DFT results

Rb$_{2}$CoAuO$_{4}$ (space group Amm2, no. 38) was studied in r²SCAN+U, where its Co-site V$_{zz}$ equals 13.6 ×10²¹ V/m², its (V$_{xx}$ − V$_{yy}$)/V$_{zz}$ at the Co site equals 0.11, its absolute value of eQV_zz/h at the cobalt nucleus equals 139 MHz and its highest zero-field quadrupole resonance frequency of the Co nuclei equals 29.6 MHz.